First-principles data

We ran MACE-MPA-0 (machine-learned potential) on AuMo [Pm-3m] and found that its unit cell volume (2 atoms) is 34.23 Å³ and its volume per atom is 17.11 Å³.
When Al2Au3 [R-3m] is calculated with r2SCAN, the unit cell volume (hexagonal axes) is 254.9 Å³, the number of formula units Z is 3 and the volume per atom is 16.99 Å³.
When TlGaGe2Te2 [R3m] is calculated with PET-OMAD-S+D3(BJ) (machine-learned potential), the unit cell volume (hexagonal axes) is 498.3 Å³, the number of atoms in the cell is 18 and the volume per atom is 27.68 Å³.
We ran PET-MAD-S 1.6 (machine-learned potential) on Cd2Pb2SeTe3 [Pmm2] and found that its unit cell volume (8 atoms) is 242.2 Å³.
When Fe3Co2Mn [P4/mmm] is calculated with PBE, the unit cell volume (Z = 1) is 68.41 Å³ and the volume per atom is 11.40 Å³.
We ran r²SCAN+D3(BJ) on VPO5 [P4/nmm] and found that its unit cell volume (14 atoms) is 160.2 Å³.
When GaInN2 [Cm] is calculated with r2SCAN, the unit cell volume is 214.0 Å³, the number of atoms in the cell is 16 and the volume per atom is 13.38 Å³.
We ran HSE06 on wolframite-type MoNiO4 [P2/c] and found that its unit cell volume (12 atoms) is 127.2 Å³.
When K5Sb2As2 [C2/m] is calculated with r²SCAN+rVV10, the unit cell volume (Z = 2) is 628.9 Å³.
We ran PBEsol on Cu4Ag3Al [Pmm2] and found that its unit cell volume is 110.3 Å³ and its number of atoms in the cell is 8.
When NiCo2Ir [P-6m2] is calculated with PBEsol, the unit cell volume (4 atoms) is 46.71 Å³ and the volume per atom is 11.68 Å³.
When MnCoO3 [C2/m] is calculated with r2SCAN, the unit cell volume is 203.8 Å³ and the number of atoms in the cell is 20.
We ran rev-vdW-DF2 on LaFI2 [P6_3/mmc] and found that its unit cell volume (Z = 2) is 247.6 Å³ and its volume per atom is 30.95 Å³.
When GaCu2YCa [Imm2] is calculated with HISS, the unit cell volume (10 atoms) is 203.0 Å³ and the volume per atom is 20.30 Å³.
When InTi3 [P4/mmm] is calculated with PET-MAD-S 1.6 (machine-learned potential) (remark: doubtful: it relaxed to a cell whose proportions differ from the given one's by over 8%), the unit cell volume (4 atoms) is 72.27 Å³ and the volume per atom is 18.07 Å³.
We ran r2SCAN on Tm3Cu3Sb4 [I-43d] and found that its unit cell volume is 850.4 Å³ and its number of formula units Z is 4.